Simulation summary

tetragonal Ba$_{3}$Au$_{2}$In in P4/mmm, No. 123
functional: r2SCAN meta-GGA
shear modulus: 14.9 GPa
Young's modulus: 38.6 GPa
Poisson ratio: 0.30
density: 7.51 g/cm³
hydrostatic bulk modulus: 31.4 GPa
universal anisotropy index: 0.08